Calculated properties

## SnPbGe₂Se₄ in Pm
LDA results
conventional cell volume (8 atoms): 192.5 Å³

## Sc₂FeGe₄Sn₂ in I4/mmm
GGA-PBEsol results
conventional cell volume: 340.1 Å³
number of formula units Z: 2

## dolomite-type BaB₂SnO₆
r²SCAN results
conventional cell volume (hexagonal axes, Z = 3): 390.7 Å³
volume per atom: 13.02 Å³

## Cd(NO₃)Cl in P2₁
r2SCAN+rVV10 results
conventional cell volume: 178.0 Å³
number of formula units Z: 2
volume per atom: 14.83 Å³

## Ta2Pd in P4/nmm
HISS+SOC results
conventional cell volume (Z = 2): 101.2 Å³
volume per atom: 16.87 Å³

## Tl₄TiSe₄ in P2₁/c
r2SCAN+rVV10 results
conventional cell volume (36 atoms): 1090 Å³
volume per atom: 30.27 Å³

## CaZn₂ in Imma
revTPSS results
conventional cell volume: 242.2 Å³
number of atoms in the cell: 12

## α-Na₃SbS₄
rVV10 results
conventional cell volume (Z = 2): 372.5 Å³

## Nb₂Ir₂In in P4/mbm
r2SCAN+D3(BJ)-ATM results
conventional cell volume: 173.3 Å³
number of atoms in the cell: 10

## TaTiN in P31m
r²SCAN results
conventional cell volume (9 atoms): 114.7 Å³
volume per atom: 12.75 Å³

## full-Heusler Ba₂AuSb
GGA-PBEsol results
conventional cell volume (Z = 4): 532.8 Å³

## CaAs₄ in P2₁/c
GGA-PBEsol results
conventional cell volume (10 atoms): 266.5 Å³
volume per atom: 26.65 Å³

## Mg₅Cd₃S₈ in P4̄
GGA-PBEsol results
conventional cell volume: 373.2 Å³
number of formula units Z: 1
volume per atom: 23.32 Å³

## K₄AgBr₆ in P4/mnc
r2SCAN+rVV10 results
conventional cell volume: 662.0 Å³
number of atoms in the cell: 22
volume per atom: 30.09 Å³

## TaNbWVO₈ in Pm
SevenNet-l3i5 (machine-learned potential) results
remark: doubtful: it relaxed to a cell whose proportions differ from the given one's by over 8%
conventional cell volume (12 atoms): 145.7 Å³
volume per atom: 12.14 Å³

## LaPt₂Ge₂ in I4/mmm
r²SCAN results
conventional cell volume (10 atoms): 196.7 Å³